formula, space group, system, functional, remark, result
SrBe3O4, No. 190, "Sr self-interstitial, at the allowed chemical potentials that minimize its formation energy", r2SCAN with HSE06 band edges, -, formation energy (EF = Eg/2) 0.46 eV
SrLa2Bi9, P4/mmm, -, r2SCAN+rVV10, -, heat of formation -0.6 eV/atom
BaRhAgSb2, No. 129, -, r2SCAN+rVV10, -, number of 5s electrons per antimony atom in filled states 1.7; normalized first moment of the occupied Sb 5s projected density of states about EF -9.54 eV; number of 5p electrons per antimony atom in filled states 3.8; normalized first moment of the occupied Sb 5p projected density of states about EF -2.92 eV
Sc3BiSeTe5, No. 8, ε_biax = +1% in the (100) plane, r2SCAN+rVV10, -, energy difference ΔE with respect to the unstrained lattice 1.632 meV atom⁻¹; mean in-plane normal stress in the tension-positive convention 0.864 GPa
ScZr2Bi, No. 82, -, r2SCAN, -, cell volume per atom 24 A^3/atom
CsLi2TcBr8, No. 2, -, r2SCAN+rVV10, -, E above hull 80 meV atom⁻¹; E_coh 3.02 eV/atom; ρ 4.17 g/cc
YIrAl4Si2, P4/mmm, -, r2SCAN, -, B0 112 GPa
KYRuH6, No. 216, -, r2SCAN, -, E above hull 0.0 meV atom⁻¹; E_coh 3.30 eV/atom; ρ 4.04 g/cc
BaCa6O(PO4)4, No. 166, "(01-12) facet, 2 O termination above Ca, from the bulk band edges", r2SCAN, -, surface electron affinity χ 0.2 eV
O3-type NaCrS2, -, -, r2SCAN, -, size of the Cr NMR quadrupolar coupling CQ 3.45 MHz; highest ν_NQR(Cr) 1.72 MHz; principal component of the electric field gradient at the sulfur site -1.60 ×10²¹ V/m²; EFG asymmetry parameter η at the S site 0.00; size of the S NMR quadrupolar coupling CQ 2.68 MHz; highest ν_NQR(S) 1.34 MHz
La3Cu2Sn4, C2/m, -, r2SCAN+rVV10, -, heat of formation -0.7 eV/atom
TiTaB2, No. 38, -, r2SCAN, -, imaginary part of the interband dielectric function at 0.5 eV 14; imaginary part of the interband dielectric function at 0.75 eV 14; imaginary part of the interband dielectric function at 1 eV 16; imaginary part of the interband dielectric function at 1.25 eV 17; imaginary part of the interband dielectric function at 1.5 eV 17; imaginary part of the interband dielectric function at 2 eV 19
Pd5Ag2Sb, No. 139, -, PBEsol, without LO-TO splitting, ω_max(Γ) 210 cm-1
MgBe2Te3, No. 9, Te self-interstitial, r2SCAN+rVV10 with HSE06 band edges, -, transition level ε(-1/-2) measured from the VBM 2.29 eV; transition level ε(-1/-2) measured down from the CBM 0.47 eV
Pr14C14Cl9, No. 7, -, r2SCAN, -, number of 5d electrons per praseodymium atom in filled states 1.9; normalized first moment of the occupied Pr 5d projected density of states about EF -3.42 eV; number of 2p electrons per carbon atom in filled states 3.0; normalized first moment of the occupied C 2p projected density of states about EF -4.53 eV; number of 3p electrons per chlorine atom in filled states 5.4; normalized first moment of the occupied Cl 3p projected density of states about EF -6.01 eV
Bi12GeO20, I23, interstitial O, HSE06, -, transition level ε(+2/0) measured from the VBM 1.03 eV; transition level ε(+2/0) measured down from the CBM 2.59 eV; acceptor ionization energy (0/-1) 1.44 eV; transition level ε(0/-1) measured down from the CBM 2.19 eV; transition level ε(-1/-2) measured from the VBM 1.50 eV; transition level ε(-1/-2) measured down from the CBM 2.12 eV
BaCuAs, No. 198, -, r2SCAN+rVV10, -, cell volume per atom 25 A^3/atom
C26H40FeN2O2, No. 2, -, r2SCAN+rVV10, -, E above hull 119 meV atom⁻¹; E_coh 4.58 eV/atom; ρ 1.41 g/cc
ZrNi4In, No. 216, -, r2SCAN, -, d ln M/d ln V 9.32; inverse volume compressibility 179 GPa
CuAu2GeTe4, No. 82, -, r2SCAN+rVV10, -, imaginary part of the interband dielectric function at 3 eV 9.6; imaginary part of the interband dielectric function at 5 eV 8.2
Ag2CdGeTeS3, No. 1, -, r2SCAN, doubtful, reciprocal of the direction-averaged inverse hole effective mass 0.395 m_e
ScGe, No. 63, "neutral Sc-site vacancy, at the Sc-rich extreme", r2SCAN, -, defect formation energy (no ionic relaxation) 3.11 eV; change in net magnetisation 0.0 μ_B
Cs2Bi3, No. 69, -, r2SCAN+rVV10, -, electronic density of states at the Fermi level N(EF) 0.050 per eV per atom
CuAu(101) on La2SiO5(−101) (X1 oxyorthosilicate structure), -, -, r2SCAN+rVV10, -, interfacial distance 2.06 Å
La2YbS4, No. 122, -, r2SCAN, -, size of the S NMR quadrupolar coupling CQ 2.62 MHz; highest ν_NQR(S) 1.45 MHz
Hf3Pt2SSe9, P3m1, "+1% uniaxial strain along [1-100], other dimensions held", OFR2, -, theoretical direct band gap 1.076 eV
Ga2Ge7, No. 164, -, r2SCAN, -, heat of formation 0.0 eV/atom
VNiSi, No. 194, -, LDA, -, DOS near EF (about ±0.2 eV) 0.907 states/eV per atom
La2Mn2Co15, No. 166, -, r2SCAN, -, magnetic moment 1.7 μ_B/atom
"amorphous SiO2–GeO2–Al2O3 (76.3 mol% SiO2, 16.1 mol% GeO2, 7.5 mol% Al2O3)", -, -, r2SCAN+rVV10, a learned potential made the glass, average Born effective charge of Al 2.69 e; average Born effective charge of Ge 3.13 e; average Born effective charge of O -1.61 e; average Born effective charge of Si 3.19 e
PdSe6Br2, No. 2, -, r2SCAN + SOC, "The undoped crystal's own electrons and holes change the coefficient by 10 μV/K or more up to 10¹⁹ per cm³ at 900 K, and the second set's often at heavier doping and lower temperature too. Those values hang on the gap, and on giving electrons and holes the same relaxation time. r2SCAN usually makes a gap too narrow. HSE06 gives these bands a gap of 1.60 eV", "σ/τ (undoped, best-conducting axis, 600 K) 0.0027 ×10¹⁸ per Ω m s; σ/τ (undoped, best-conducting axis, 900 K) 0.086 ×10¹⁸ per Ω m s; σ/τ (no doping, second principal direction, T = 600 K) 0.0010 ×10¹⁸ per Ω m s; σ/τ (no doping, second principal direction, T = 900 K) 0.034 ×10¹⁸ per Ω m s; undoped electrical conductivity over relaxation time along the third principal axis at 600 K 0.00086 ×10¹⁸ per Ω m s; undoped electrical conductivity over relaxation time along the third principal axis at 900 K 0.028 ×10¹⁸ per Ω m s"
La2IrCuSn4, No. 38, -, r2SCAN, -, Re(ε) at 633 nm 0.74; imaginary part of the dielectric constant at a wavelength of 633 nm 18